Computed values

When MgTe (P63mc) is measured, the band gap is 3.49 eV (β, wurtzite, direct). optB88-vdW predicts that wurtzite MgTe (space group P63mc) has a calculated band gap of 2.57 eV.

a study of an altermagnet's splitting in HSE06 (with r²SCAN+U's k-mesh correction) predicts that monoclinic thallium chromium chloride (TlCrCl₃) (space group C2/c) has a mean altermagnetic splitting in HSE06 of 0.028 eV.

In experiments on HgI2 (α (red, tetragonal), P42/nmc), the formation enthalpy is -105.4 kJ/mol (298.15 K). r²SCAN+D4 gives monoclinic HgI₂ (mercuric iodide) (space group C2/m) a formation energy of -0.34 eV/atom.

DFT-PBEsol gives cubic GaMo₄S₈ a calculated band gap of 0.00 eV.